Calculated properties

PET-OMAD-S (machine-learned potential) gives Pt5Pd3Si8 (space group Pm) a unit cell volume (16 atoms) of 236.0 Å³. PBE0 gives spinel mercury thiochromite a cell volume V (Z = 8) of 1088 Å³. AM05 predicts that Ru2Al3 (space group I4/mmm) has a cell volume V (Z = 2) of 134.3 Å³. HSE predicts that Ca3Ga2As4 (space group C2/c) has a unit cell volume (36 atoms) of 879.5 Å³. mBEEF predicts that Ta3Ru (space group P4/mmm) has a unit cell volume of 65.04 Å³ and a number of formula units Z of 1. GGA-PBEsol predicts that PbMg5S3Se3 (space group Cm) has a cell volume V (Z = 2) of 620.0 Å³. r2SCAN+rVV10 predicts that Ac2ScAlO6 (space group Fm-3m) has a unit cell volume (40 atoms) of 497.2 Å³. GGA-PBEsol gives silylpotassium (space group P21/m) a cell volume of 151.9 Å³, a number of atoms in the cell of 10 and a volume per atom of 15.19 Å³. r²SCAN predicts that Ga5P2Sb3 (space group Imm2) has a cell volume V of 501.3 Å³, a number of formula units Z of 2 and a volume per atom of 25.07 Å³. GGA-PBEsol gives NbBO4 (space group I41/amd) a conventional cell volume (Z = 4) of 211.9 Å³. r2SCAN+D3(BJ) predicts that Ti2WAl9 (space group Fmmm) has a unit cell volume of 721.0 Å³ and a number of formula units Z of 4. HSE gives AuLaO2 (space group R-3m) a volume of the conventional unit cell (hexagonal axes, Z = 3) of 232.0 Å³. r²SCAN gives MnPt4 (space group I4/m) a cell volume of 151.2 Å³ and a number of atoms in the cell of 10. GGA-PBEsol predicts that AuAg2Sb (space group P3m1) has a unit cell volume of 76.70 Å³, a number of formula units Z of 1 and a volume per atom of 19.18 Å³. r²SCAN predicts that SmPd2Ga (space group Pnma) has a unit-cell volume of 299.4 Å³ and a number of atoms in the cell of 16. r²SCAN gives LiAg2VO4 (space group Pmn21) a unit cell volume of 211.5 Å³ and a number of formula units Z of 2. GGA-PBEsol gives La2Mg5Si3 (space group P4mm) a cell volume of 222.6 Å³ and a number of atoms in the cell of 10. r²SCAN gives Ti7Ni3 (space group P63mc) a unit cell volume of 303.4 Å³, a number of formula units Z of 2 and a volume per atom of 15.17 Å³. r2SCAN+rVV10 gives In3Se2 (space group Fdd2) a unit cell volume (Z = 8) of 1020 Å³. r²SCAN predicts that BaLa5Ga3 (space group Pnma) has a cell volume V (Z = 4) of 1176 Å³. r²SCAN predicts that CaGeSe2O8 (space group R-3m) has a unit cell volume (hexagonal axes, Z = 3) of 489.8 Å³. r2SCAN+rVV10 predicts that In8BiP7 (space group F-43m) has a unit cell volume (64 atoms) of 1717 Å³. SevenNet-l3i5 (machine-learned potential) predicts that Sr2Li2AlSn (space group P63mc) has a unit cell volume of 340.0 Å³ and a number of atoms in the cell of 12. r²SCAN predicts that Ca2Rh (space group Pnma) has a cell volume V of 300.0 Å³ and a number of formula units Z of 4. GGA-PBEsol predicts that BaPbF2Cl2 (space group R-3m) has a volume of the unit cell (hexagonal axes) of 451.4 Å³ and a number of atoms in the cell of 18. AM05 gives W4CS (space group I-4m2) a volume of the unit cell of 164.9 Å³ and a number of formula units Z of 2. PET-OMat-S+D3(BJ) (machine-learned potential) predicts that Cd2SeTe (space group R3m) has a unit cell volume (hexagonal axes) of 379.7 Å³ and a number of formula units Z of 3. PET-OMat-S (machine-learned potential) gives K4NiPdTe4 (space group C2/m) a cell volume V (Z = 2) of 654.3 Å³ and a volume per atom of 32.71 Å³. GGA-PBEsol predicts that barium metal (space group Im-3m) has a cell volume V (2 atoms) of 116.3 Å³. r²SCAN gives Mg5GaSn4 (space group P4/mmm) a cell volume of 224.8 Å³, a number of formula units Z of 1 and a volume per atom of 22.48 Å³. r²SCAN gives Mn5Co8Ga3 (space group R-3m) a cell volume (hexagonal axes, Z = 3) of 561.6 Å³. PBEsol+D3(BJ) gives MgCdSn2Bi4 (space group I-4) a volume of the unit cell (16 atoms) of 576.1 Å³.